When O1-NiO2 [P-3m1] is calculated with vdW-DF3-opt1 (remark: doubtful: it relaxed to a cell whose proportions differ from the given one's by over 8%), the unit cell volume is 28.68 Å³, the number of formula units Z is 1 and the volume per atom is 9.561 Å³.
We ran r2SCAN+U on Y2FeCrO6 [P21/c] and found that its unit cell volume (Z = 2) is 222.6 Å³.
When RbCaAs [P4/nmm, No. 129] is calculated with HSE06+D3, the unit cell volume is 196.4 Å³ and the number of atoms in the cell is 6.
We ran DFT-r2SCAN on inverse perovskite La3InO and found that its volume of the unit cell (Z = 1) is 131.3 Å³.
When YMgPd6 [P4/mmm, No. 123] is calculated with PET-MAD-S 1.6 (machine-learned potential), the cell volume V (Z = 1) is 129.8 Å³.
When Ta6S [P-1] is calculated with DFT-r2SCAN, the cell volume V (Z = 2) is 244.7 Å³.
We ran DFT-r2SCAN on ScTiFe4 [F-43m] (remark: doubtful) and found that its volume of the unit cell is 335.4 Å³ and its number of atoms in the cell is 24.
We ran DFT-r2SCAN on La5NO2Se2S2 [C2/m, No. 12] and found that its cell volume (Z = 4) is 1101 Å³.
When IrCo3 [Pm-3m] is calculated with DFT (LDA) (remark: doubtful), the conventional cell volume is 43.47 Å³ and the number of formula units Z is 1.
We ran PET-OMat-S (machine-learned potential) on HfNbCN [R3m, No. 160] and found that its conventional cell volume (hexagonal axes, Z = 3) is 139.9 Å³.
When FePd5Pt6 [Immm, No. 71] is calculated with DFT-r2SCAN, the volume of the conventional unit cell (24 atoms) is 358.1 Å³.
When BiCuOSe (bismuth copper oxyselenide) [P4/nmm, No. 129] is calculated with r2SCAN+D4, the unit-cell volume (8 atoms) is 136.6 Å³.
We ran DFT-r2SCAN on ZrCuSiP [P4/nmm, No. 129] and found that its volume of the conventional unit cell is 121.7 Å³ and its number of formula units Z is 2.
When CdIn2SiP4 [I-42m, No. 121] is calculated with DFT-r2SCAN, the cell volume V is 375.2 Å³ and the number of formula units Z is 2.
When SrAu3Sn [P4/nmm] is calculated with SevenNet-0 (machine-learned potential), the unit cell volume (Z = 2) is 249.1 Å³.
We ran PET-OMat-S+D3(BJ) (machine-learned potential) on CsGeP [P3m1, No. 156] and found that its conventional cell volume (3 atoms) is 85.41 Å³.
When ordered CaBr1.5I0.5 [P-6m2, No. 187] is calculated with DFT (LDA), the unit cell volume is 231.5 Å³, the number of atoms in the cell is 6 and the volume per atom is 38.59 Å³.
When KCdBr3 [Pnma, No. 62] is calculated with HSEsol, the unit cell volume (Z = 4) is 587.4 Å³.
We ran DFT-r2SCAN on BaMg2Sn4 [Immm] and found that its unit cell volume is 421.1 Å³ and its number of formula units Z is 2.
When D022 TaNi3 [I4/mmm, No. 139] is calculated with DFT-r2SCAN, the volume of the unit cell is 96.00 Å³ and the number of atoms in the cell is 8.
We ran r2SCAN+rVV10 on MnNi2SnN [P4/mmm, No. 123] and found that its unit cell volume is 59.44 Å³ and its number of atoms in the cell is 5.
When Sr3Mn4Hg2P6 [C2/m, No. 12] is calculated with r2SCAN+rVV10, the unit cell volume (Z = 2) is 629.4 Å³.
When Li2CdGeSe4 [Pmn21] is calculated with r2SCAN+rVV10, the volume of the conventional unit cell (Z = 2) is 389.3 Å³.
We ran DFT-r2SCAN on V5MnSi2 [P-4m2] and found that its volume of the conventional unit cell (Z = 1) is 98.66 Å³.